First-principles data

SrIn2O4 (Pnma), +2.4% uniaxial strain along [001] by DFT-PBEsol (remark: without LO-TO splitting) -> highest phonon wavenumber at q = 0 (without LO–TO splitting) 560 cm⁻¹
Na₃ThP₃O₁₁ (P1̄) by DFT-r2SCAN (remark: without LO-TO splitting) -> highest phonon wavenumber at q = 0 (without LO–TO splitting) 1200 cm⁻¹
CdCu₂SiSe₃S (Cm) by DFT-r2SCAN (remark: without LO-TO splitting) -> highest phonon wavenumber at q = 0 (without LO–TO splitting) 461 cm⁻¹
double perovskite NbScCa₂O₆ by DFT-r2SCAN (remark: without LO-TO splitting) -> highest phonon wavenumber at q = 0 (without LO–TO splitting) 793 cm⁻¹
InGaAl3N5 (R3m) by PET-OMAD-S (machine-learned potential) (remark: without LO-TO splitting) -> highest phonon wavenumber at q = 0 (without LO–TO splitting) 824 cm⁻¹
Al₂SeS₂ (I4₁md) by r²SCAN+rVV10 (remark: without LO-TO splitting) -> highest phonon wavenumber at q = 0 (without LO–TO splitting) 509 cm⁻¹
ZnCoHf (Cmcm) by DFT-HSE06 (remark: without LO-TO splitting) -> highest phonon wavenumber at q = 0 (without LO–TO splitting) 263 cm⁻¹
AlPbCsCl₆ (P312) by MACE-MPA-0+D3(BJ) (machine-learned potential) (remark: without LO-TO splitting) -> highest phonon wavenumber at q = 0 (without LO–TO splitting) 324 cm⁻¹
RuAlSrO₆ (P312) by DFT-r2SCAN (remark: without LO-TO splitting) -> highest phonon wavenumber at q = 0 (without LO–TO splitting) 746 cm⁻¹
HgMgTe₂ (P3m1), at 1 GPa by DFT-PBEsol (remark: without LO-TO splitting) -> highest phonon wavenumber at q = 0 (without LO–TO splitting) 253 cm⁻¹
HfRb₂Cl₂I₄ (C2/m) by DFT-r2SCAN (remark: without LO-TO splitting) -> highest phonon wavenumber at q = 0 (without LO–TO splitting) 292 cm⁻¹
PbAl₂Co₂Si (Imma) by DFT-PBEsol (remark: without LO-TO splitting) -> highest phonon wavenumber at q = 0 (without LO–TO splitting) 397 cm⁻¹